{"formula": "CsInCl2", "sg": "C2/m, No. 12", "xc": "r²SCAN+rVV10", "average Bader volume of Cs [Å^3]": 38.7, "average Bader volume of In [Å^3]": 34.7, "average Bader volume of Cl [Å^3]": 34.0}
{"formula": "Cu2CmBS4", "sg": "P3_121, No. 152", "xc": "HSE06", "calculated band gap [eV]": 2.19}
{"formula": "PbCdMn2Br8", "sg": "P2/m", "xc": "r²SCAN+U+rVV10", "ΔE_hull [meV/atom]": 61, "volumetric mass density [g/cm³]": 5.07, "ΔH_f (incl. SOC) [eV per atom]": -1.067}
{"formula": "Sn2ClF3", "sg": "P21/m", "xc": "r²SCAN+rVV10 shifted to the HSE06 gap", "long-wavelength limit of the optical refractive index n_∞": 1.95, "optical dielectric constant": 3.79, "589 nm refractive index": 2.02, "long-wavelength birefringence": 0.115, "birefringence Δn at 589 nm": 0.132, "Abbe number (ν_d)": 18}
{"formula": "soluble anhydrite (CaSO4)", "sg": "P6_222, No. 180", "case": "at 600 K", "xc": "r2SCAN", "a-axis lattice thermal conductivity of a single 100 nm grain [W m⁻¹ K⁻¹]": 1.2, "b-axis κ_ph within one 100 nm crystallite [W m⁻¹ K⁻¹]": 1.2}
{"formula": "Rb4Sm3NpS8", "sg": "R-3m, No. 166", "xc": "r²SCAN+rVV10", "E_f [eV per atom]": -2.10}
{"formula": "Mn(IO3)2", "sg": "P21", "xc": "r2SCAN", "minimum I–O interatomic distance [Å]": 1.82, "minimum Mn–O interatomic distance [Å]": 2.12}
{"formula": "CaInSb", "sg": "Cmcm, No. 63", "xc": "r²SCAN+rVV10", "calcium electric field gradient (V_zz) [×10²¹ V/m²]": 0.67, "asymmetry parameter η of the Ca EFG tensor": 0.41, "Ca quadrupolar coupling magnitude [MHz]": 0.659, "Ca NQR frequency ν_NQR (highest line) [MHz]": 0.139, "indium electric field gradient (V_zz) [×10²¹ V/m²]": 14.4, "asymmetry parameter η of the In EFG tensor": 0.84}
{"formula": "Li4Y3VO8", "sg": "C2, No. 5", "xc": "r²SCAN+U", "antiferromagnetic transition temperature [K]": 2.6, "magnetic transition temperature (MFA) [K]": 5.5, "Θ_CW [K]": -4.2}
{"formula": "Ba2ZnSb2", "sg": "Cmc2_1, No. 36", "xc": "r²SCAN+rVV10", "rms displacement of Ba along the a axis at 298 K [Å]": 0.109, "RMS atomic displacement (Ba, b axis, 298 K) [Å]": 0.120, "rms thermal displacement of Ba atoms parallel to c at 298 K [Å]": 0.129, "rms displacement of Zn along the a axis at 298 K [Å]": 0.111, "RMS atomic displacement (Zn, b axis, 298 K) [Å]": 0.138, "rms thermal displacement of Zn atoms parallel to c at 298 K [Å]": 0.161}
{"formula": "BaMgTe2", "sg": "I-42d, No. 122", "xc": "HSE06+D3", "calculated band gap [eV]": 2.08}
{"formula": "Ba2ScRuO6", "sg": "Fm-3m", "xc": "HSE06", "calculated direct gap E_g^dir [eV]": 2.15}
{"formula": "MgCd4S5", "sg": "I-4, No. 82", "case": "Mg-on-Cd antisite defect (MgCd), in the growth that favours it most", "xc": "r²SCAN+rVV10 with HSE06 band edges", "ΔH_f (E_F = E_VBM + E_g/2) [eV]": 0.08}
{"formula": "P4_2/mnm MoO2(100)/C2/m MgV2O6(001) interface", "xc": "r²SCAN+rVV10", "minimum distance across the interface d_min [Å]": 2.57, "interface dipole [eV]": -0.130}
{"formula": "BaMg5Ge3", "sg": "Cmcm, No. 63", "xc": "r2SCAN", "E_f [eV per atom]": -0.42}
{"formula": "Ti8W2Ir", "sg": "C2/m, No. 12", "xc": "PBEsol", "shear modulus G [GPa]": 58, "tensile modulus [GPa]": 157}
{"formula": "Hf3TiSi4", "sg": "Pm, No. 6", "xc": "r2SCAN", "g(E_F) [per eV per atom]": 0.21}
{"formula": "NaMnCl4", "sg": "C2/c, No. 15", "xc": "r²SCAN+U+rVV10", "hole effective mass along the b axis [m₀]": 3.2, "hole effective mass m_h* at 5° from [001] [m₀]": 4.5, "hole effective mass at 5° from the normal to the bc plane [m₀]": 31}
{"formula": "WOF4", "sg": "P-1, No. 2", "experiment": "WOF4 (C2/m): formation enthalpy = -1407 kJ/mol (298 K)", "xc": "HSE06, corrected for spin-orbit coupling", "remark": "it relaxed far from the starting structure", "E_f [eV per atom]": -2.62}
{"formula": "Sr4Au4As3P", "sg": "Imm2", "xc": "MACE-MPA-0 (machine-learned potential)", "remark": "without LO-TO splitting", "highest phonon wavenumber at q = 0 (without LO–TO splitting) [cm-1]": 268}
{"formula": "Ca5VO6", "sg": "C2/m, No. 12", "xc": "r²SCAN+rVV10", "volumetric mass density [g/cm³]": 3.74, "energy relative to competing phases [meV/atom]": 34, "E_coh per atom [eV per atom]": 5.84}
{"formula": "Zr6NiGa2", "sg": "P-62m, No. 189", "xc": "r2SCAN", "B_0 [GPa]": 114}
{"formula": "La2YLuO6", "sg": "P-6m2, No. 187", "xc": "r²SCAN+D3(BJ)", "E_f [eV per atom]": -3.51}
{"formula": "NbPt9Cu2", "sg": "P4/mmm, No. 123", "xc": "r2SCAN", "volume-normalized absorption cross section of a small nanosphere in water (400–700 nm) [μm²/μm³]": 11, "volume-normalized absorption cross section of a small nanosphere in water (700–1350 nm) [μm²/μm³]": 3.1}